rhombohedral B$_{13}$C$_{2}$
functional: r²SCAN
ω$_{p}$: 3.24 eV
root-mean-square Fermi velocity: 3.73 ×10⁵ m/s
resistivity–mean free path product (ρλ): 18.6 ×10⁻¹⁶ Ω m²
lowest plasma frequency ω$_{p}$: 2.69 eV
max. plasma freq.: 4.11 eV
ρ$_{0λ}$ along the best axis: 13.1 ×10⁻¹⁶ Ω m²

Ta5GaGe2 (I4/mcm)
functional: r²SCAN
ω$_{p}$: 2.97 eV
root-mean-square Fermi velocity: 2.95 ×10⁵ m/s
resistivity–mean free path product (ρλ): 18.0 ×10⁻¹⁶ Ω m²
lowest plasma frequency ω$_{p}$: 2.72 eV
max. plasma freq.: 3.40 eV
ρ$_{0λ}$ along the best axis: 14.2 ×10⁻¹⁶ Ω m²

Sc$_{4}$AuGaO (Cmcm)
functional: r²SCAN
ω$_{p}$: 1.22 eV
root-mean-square Fermi velocity: 1.91 ×10⁵ m/s
resistivity–mean free path product (ρλ): 77.0 ×10⁻¹⁶ Ω m²
lowest plasma frequency ω$_{p}$: 1.01 eV
max. plasma freq.: 1.32 eV
ρ$_{0λ}$ along the best axis: 72.9 ×10⁻¹⁶ Ω m²

YMgZnIn (F$\bar{4}$3m)
functional: r²SCAN
ω$_{p}$: 4.21 eV
root-mean-square Fermi velocity: 7.78 ×10⁵ m/s
resistivity–mean free path product (ρλ): 22.6 ×10⁻¹⁶ Ω m²

Pt$_{2}$Cu$_{5}$Al (Pbam)
functional: r²SCAN
ω$_{p}$: 5.53 eV
root-mean-square Fermi velocity: 7.80 ×10⁵ m/s
resistivity–mean free path product (ρλ): 13.5 ×10⁻¹⁶ Ω m²
lowest plasma frequency ω$_{p}$: 5.23 eV
max. plasma freq.: 5.99 eV
ρ$_{0λ}$ along the best axis: 11.3 ×10⁻¹⁶ Ω m²

Hf3Pd4Sb4 (Pm)
functional: r²SCAN
ω$_{p}$: 1.11 eV
root-mean-square Fermi velocity: 2.70 ×10⁵ m/s
resistivity–mean free path product (ρλ): 117 ×10⁻¹⁶ Ω m²
lowest plasma frequency ω$_{p}$: 0.56 eV
max. plasma freq.: 1.55 eV
ρ$_{0λ}$ along the best axis: 62.1 ×10⁻¹⁶ Ω m²

SrAg4As2 (R-3m)
functional: r²SCAN
ω$_{p}$: 1.35 eV
root-mean-square Fermi velocity: 4.25 ×10⁵ m/s
resistivity–mean free path product (ρλ): 121 ×10⁻¹⁶ Ω m²
lowest plasma frequency ω$_{p}$: 1.34 eV
max. plasma freq.: 1.36 eV
ρ$_{0λ}$ along the best axis: 112 ×10⁻¹⁶ Ω m²

La2PtSn3 (Cm)
functional: r²SCAN
ω$_{p}$: 1.68 eV
root-mean-square Fermi velocity: 2.90 ×10⁵ m/s
resistivity–mean free path product (ρλ): 53.2 ×10⁻¹⁶ Ω m²
lowest plasma frequency ω$_{p}$: 1.56 eV
max. plasma freq.: 1.90 eV
ρ$_{0λ}$ along the best axis: 43.2 ×10⁻¹⁶ Ω m²

PdCu$_{2}$Zn$_{6}$ (P$\bar{6}$2m)
functional: r²SCAN
ω$_{p}$: 7.39 eV
root-mean-square Fermi velocity: 9.86 ×10⁵ m/s
resistivity–mean free path product (ρλ): 9.77 ×10⁻¹⁶ Ω m²
lowest plasma frequency ω$_{p}$: 6.39 eV
max. plasma freq.: 7.84 eV
ρ$_{0λ}$ along the best axis: 9.38 ×10⁻¹⁶ Ω m²

IrAuZn$_{2}$ (I4/mmm)
functional: r²SCAN
ω$_{p}$: 6.76 eV
root-mean-square Fermi velocity: 10.1 ×10⁵ m/s
resistivity–mean free path product (ρλ): 11.2 ×10⁻¹⁶ Ω m²
lowest plasma frequency ω$_{p}$: 6.02 eV
max. plasma freq.: 8.05 eV
ρ$_{0λ}$ along the best axis: 7.81 ×10⁻¹⁶ Ω m²

Pd3CuAs (P21/m)
functional: r²SCAN
ω$_{p}$: 3.99 eV
root-mean-square Fermi velocity: 5.04 ×10⁵ m/s
resistivity–mean free path product (ρλ): 16.5 ×10⁻¹⁶ Ω m²
lowest plasma frequency ω$_{p}$: 3.31 eV
max. plasma freq.: 4.58 eV
ρ$_{0λ}$ along the best axis: 12.8 ×10⁻¹⁶ Ω m²

Ba3Ga2Sn7 (P2/m)
functional: r²SCAN
ω$_{p}$: 3.94 eV
root-mean-square Fermi velocity: 6.64 ×10⁵ m/s
resistivity–mean free path product (ρλ): 24.0 ×10⁻¹⁶ Ω m²
lowest plasma frequency ω$_{p}$: 1.86 eV
max. plasma freq.: 4.69 eV
ρ$_{0λ}$ along the best axis: 17.4 ×10⁻¹⁶ Ω m²